Calculated properties

At the DFT-r2SCAN level, YGaSi (Cmcm) shows a net magnetic moment of 0.00 μB per formula unit. According to DFT (LDA), UAg<sub>2</sub>Si<sub>2</sub> (I4/mmm) has a net magnetic moment of 0.00 μB per formula unit. At the DFT-r2SCAN level, MgGa2C2 (P-3m1) shows a net magnetic moment of 0.00 μB per formula unit. At the r2SCAN+U level, Ba<sub>3</sub>In<sub>2</sub>PuO<sub>9</sub> (P-3m1) shows a net magnetic moment of 0.00 μB per formula unit. According to DFT-r2SCAN, KYO<sub>2</sub> (R-3m) has a net magnetic moment of 0.00 μB per formula unit. At the DFT-PBE level, BaCrFeAs<sub>2</sub> (I-4m2) shows a net magnetic moment of 0.00 μB per formula unit. According to DFT-r2SCAN, K<sub>2</sub>Cu<sub>9</sub>S<sub>6</sub> (P-31m) has a net magnetic moment of 0.00 μB per formula unit. According to DFT-PBE, PdCo6AgIn4 (Pmm2) (remark: another spin order may be lower) has a net magnetic moment of 7.76 μB per formula unit. At the DFT-r2SCAN level, Nb<sub>3</sub>Co<sub>3</sub>Ni<sub>17</sub>P<sub>6</sub> (R3m) shows a net magnetic moment of 0.00 μB per formula unit. At the optB86b-vdW level, Sb(OH)<sub>2</sub>Br (Fmm2) shows a net magnetic moment of 0.00 μB per formula unit. According to HSE06+D3, GeIBr (R-3m) has a net magnetic moment of 0.00 μB per formula unit. At the r2SCANh level, Sn<sub>3</sub>Te<sub>4</sub> (R-3m) shows a net magnetic moment of 0.00 μB per formula unit. At the r2SCAN+rVV10 level, Mg2Sn2As3P (C2) shows a net magnetic moment of 0.00 μB per formula unit. According to DFT-r2SCAN, ZrTiVS6 (P3m1) (remark: another spin order may be lower) has a net magnetic moment of 1.03 μB per formula unit. According to DFT-r2SCAN, CaLa<sub>2</sub>Bi<sub>2</sub> (P4/mbm) has a net magnetic moment of 0.00 μB per formula unit. At the DFT-PBEsol level, ThTc2Ru2B4 (P42) shows a net magnetic moment of 0.00 μB per formula unit.